DFT results

Calculations on trigonal Al2 Ca2 Ge2 Te1 (space group P3m1, no. 156) with HSE yield a computed min. direct gap of 0.57 eV and a computed electronic band gap E_g with SOC included of 0.22 eV.
With r²SCAN, we obtain for tetragonal Fe4 V15 W1 (space group P4/mmm, no. 123) a density of states at the Fermi energy including spin-orbit interaction of 0.89 per eV per atom and a SOC-corrected cohesive energy of 4.83 eV atom⁻¹.
With r²SCAN+rVV10 with HSE06 band edges, we obtain for silver-site strontium (SrAg) in tetragonal Ag1 In3 P2 Te2 (space group P4̄m2, no. 115) (in the growth that favours it most) a defect formation energy of the +1 charge state for E_F at the valence band edge of 0.88 eV, a defect formation energy of the 0 charge state for E_F at the valence band edge of 1.59 eV and a defect formation energy of the -1 charge state for E_F at the valence band edge of 2.95 eV.
Calculations on rhombohedral Ac1 Ag1 O2 (space group R3̄m, no. 166) with HSE yield a computed band gap of 3.95 eV.